Computed values

Calculations on Ag1 Cd1 Cs1 Te2 (I-4m2) with DFT-r2SCAN yield a non-SOC r2SCAN band gap of 1.50 eV.
Calculations on Ni2FeSnO6 (R3) with DFT-HSE06 yield a calculated spin-resolved band gap (one channel) of 4.66 eV.
Calculations on a neutral Y-on-Au antisite in Ba2YAuO6 (Fm-3m) (40-atom cell) with DFT-r2SCAN (remark: doubtful) yield a calculated largest energy gap near the Fermi level of 1.995 eV.
Calculations on Fe1 Ga2 Nb6 (P-62m) with DFT-r2SCAN yield a C_abs/V of a small sphere in water (400–700 nm) of 11 μm²/μm³ and a C_abs/V of a small sphere in water (700–1350 nm) of 3.9 μm²/μm³.
With r2SCAN with HSE06 band edges, we obtain for a missing silicon atom in X2-yttrium orthosilicate (C2/c) a number of unpaired electrons (q = -4) of 0.00.
Calculations on ordered CaMg0.5Zn1.5Al2 (P-4m2) with DFT-r2SCAN yield a real dielectric function ε_1(633 nm) of -3.3 and an ε″(633 nm) of 25.
Calculations on electrons in the conduction band of HfW2O8 (hafnium tungstate) (P-3m1) with HSE06 + spin-orbit coupling yield a Seebeck coefficient at 600 K and a carrier concentration of 1e+18 cm⁻³ of -611 μV K⁻¹, a Seebeck coefficient at 600 K and a carrier concentration of 1e+19 cm⁻³ of -414 μV K⁻¹, a Seebeck coefficient at 600 K and a carrier concentration of 1e+20 cm⁻³ of -227 μV K⁻¹ and a Seebeck coefficient at 600 K and a carrier concentration of 1e+21 cm⁻³ of -91 μV K⁻¹.
Calculations on Br2 Cs1 H4 N1 (I41/amd) with DFT-r2SCAN yield a principal component of the electric field gradient at the bromine site of 4.24 ×10²¹ V/m², a Br quadrupolar asymmetry parameter η_Q of 0.73, a magnitude of C_Q(Br) of 31.6 MHz and a highest nuclear quadrupole resonance frequency of bromine of 17.2 MHz.